DFT results

Within HISS, Ca4Au [Pm-3m] is found to have a N(E) within ~0.2 eV of EF of 0.873 states/eV per atom.
orthorhombic Al2N4Sr3 [#52] was studied in DFT-r2SCAN, where its N a-axis RMS displacement at 298 K equals 0.091 angstrom, its RMS atomic displacement (N, b axis, 298 K) equals 0.076 angstrom and its rms displacement of N along c at 298 K equals 0.093 angstrom.
triclinic Au2Pd8S [#2] was studied in DFT-r2SCAN, where its V/N equals 15.7 Å³ per atom.
tetragonal CoFe8 [#139] was studied in DFT-PBEsol, where its current-weighted electron mean free path at room temperature equals 12 nm and its current spin polarization (majority spin positive) equals 35 %.
Within HSE06 with spin–orbit coupling, positive charge carriers (holes) in rock-salt BrRb [#225] is found to have a highest power factor normalised by the relaxation time at room temperature of 14 ×10¹⁰ W/(m K² s), a highest power factor normalised by the relaxation time at 600 K of 30 ×10¹⁰ W/(m K² s) and a highest power factor normalised by the relaxation time at 900 K of 34 ×10¹⁰ W/(m K² s).
Within DFT-r2SCAN, hexagonal LaPd5 [#191] is found to have a percent a-axis strain at 1% volumetric strain of 0.35 and a percent expansion of the c axis for 1% volume expansion of 0.30.
tetragonal B2MoNb2 [#127] was studied in DFT-r2SCAN, where its EFG Vzz (Nb) equals 2.25 ×10²¹ V/m², its Nb quadrupolar asymmetry parameter ηQ equals 0.80, its magnitude of e²qQ/h at the Nb site equals 17.4 MHz, its highest pure quadrupole resonance frequency of niobium equals 2.74 MHz, its EFG Vzz (Mo) equals 2.82 ×10²¹ V/m² and its Mo quadrupolar asymmetry parameter ηQ equals 0.00.
Within r2SCAN+U, monoclinic CrFO4S [#15] is found to have an E_above_hull of 0.0 meV atom⁻¹ and a D_calc of 3.46 g/cc.